Computed values

| formula | symmetry | theory | remark | magnetic moment [μB per formula unit] |
|---|---|---|---|---|
| TiZr2Zn | R-3m | DFT (PBE) | - | 0.00 |
| LaAuO2(SeO4) | P2/c | r²SCAN+rVV10 | - | 0.00 |
| La2NiRhO6 | P21/c | r²SCAN+U | - | 0.00 |
| AgSbI$_4$ | No. 63 | r²SCAN+rVV10 | - | 0.00 |
| Co2AgAl | P4/mmm | DFT-LDA | another spin order may be lower | 1.90 |
| TlSr2YCu2O7 | P4/mmm | r2SCAN meta-GGA | - | 0.00 |
| Nb$_2$Zr$_3$Ge$_3$B | No. 63 | r2SCAN meta-GGA | - | 0.00 |
| V$_2$Ti$_2$C$_3$ | No. 166 | DFT (PBEsol) | - | 0.00 |
| CuLiTe | No. 216 | r²SCAN+rVV10 | - | 0.00 |
| HfH$_3$ | No. 194 | r2SCAN meta-GGA | - | 0.00 |
| CuSi4P3 | Amm2 | r2SCAN meta-GGA | - | 0.00 |
| H$_4$CoO$_2$F$_2$ | No. 12 | r²SCAN+SOC | other calculations of this phase find no net moment | 3.00 |
| NiAs-type CrAs | No. 194 | DFT (PBEsol) | other calculations of this phase find no net moment | 2.28 |
| AcPt2Tl | Pmma | r2SCAN meta-GGA | - | 0.00 |
| MnNa$_2$O$_4$ | No. 227 | r²SCAN+U | - | 1.00 |
| Sn$_2$La$_3$Na$_3$Ge | No. 26 | r2SCAN meta-GGA | - | 0.00 |